CsNaSn2 in P21/c by r2SCAN, from the elastic constants => polycrystalline longitudinal sound velocity 2.40 km s⁻¹, polycrystalline transverse sound velocity 1.33 km s⁻¹, elastic Debye temperature 129 K
BaPbSn in P3m1 by r2SCAN, from the elastic constants => polycrystalline longitudinal sound velocity 2.93 km s⁻¹, polycrystalline transverse sound velocity 1.65 km s⁻¹, elastic Debye temperature 157 K
Tm3ScNi8Sn4 in Pm-3m by r2SCAN, from the elastic constants => polycrystalline longitudinal sound velocity 4.49 km s⁻¹, polycrystalline transverse sound velocity 2.24 km s⁻¹, elastic Debye temperature 298 K
NaAl(CO3)2 in R-3 by r2SCAN, from the elastic constants => polycrystalline longitudinal sound velocity 7.17 km s⁻¹, polycrystalline transverse sound velocity 4.22 km s⁻¹, elastic Debye temperature 603 K
KAu3S2 in P-3m1 by r2SCAN+rVV10, from the elastic constants => polycrystalline longitudinal sound velocity 2.01 km s⁻¹, polycrystalline transverse sound velocity 0.95 km s⁻¹, elastic Debye temperature 107 K
manganese tetrafluoride (MnF4) in I-42d by r2SCAN+U, from the elastic constants => polycrystalline longitudinal sound velocity 1.75 km s⁻¹, polycrystalline transverse sound velocity 1.23 km s⁻¹, elastic Debye temperature 142 K